r2SCAN predicts that BaKPS4 [Pnma, #62] has a shear modulus G of 9 GPa and a Young's modulus of 23 GPa.